WMo3S8 (P-6m2) by GFN1-xTB (tight binding) (remark: doubtful: it relaxed to a cell whose proportions differ from the given one's by over 8%) => cell volume V 210.7 Å³, number of formula units Z 1
ScAlO3 (C2/m) by GGA-PBE => unit cell volume (20 atoms) 213.4 Å³
B11 TiAg (P4/nmm) by r²SCAN => cell volume V 68.52 Å³, number of atoms in the cell 4
WMoGeSi3 (Amm2) by SevenNet-l3i5 (machine-learned potential) => volume of the unit cell (12 atoms) 169.4 Å³, volume per atom 14.12 Å³